Computed values

Within r2SCAN+D3, trigonal RhPt2 (No. 164) is found to have a volume of the conventional unit cell (3 atoms) of 44.10 Å³ and a volume per atom of 14.70 Å³.
HfMoGe4 (C2/m) was studied in HSE, where its volume of the unit cell equals 195.6 Å³ and its number of atoms in the cell equals 12.
Within GGA-PBEsol, V5Co (Cmmm) is found to have a cell volume V (12 atoms) of 147.8 Å³ and a volume per atom of 12.31 Å³.
BaCdNiF6 (P-31c) was studied in r2SCAN+U, where its volume of the unit cell (18 atoms) equals 299.7 Å³ and its volume per atom equals 16.65 Å³.
Within GGA-PBEsol, orthorhombic TaNbCS (No. 44) is found to have a unit cell volume (Z = 2) of 105.3 Å³ and a volume per atom of 13.16 Å³.
Ba2MgS3 (P-3m1) was studied in GGA-PBEsol, where its volume of the unit cell equals 159.2 Å³ and its number of formula units Z equals 1.
Within BEEF-vdW, tetragonal Pu2AsP (No. 123) is found to have a unit cell volume of 98.59 Å³ and a number of formula units Z of 1.
Within MACE-MPA-0 (machine-learned potential), RuCu2Al (P4/mmm) is found to have a cell volume of 51.64 Å³ and a number of formula units Z of 1.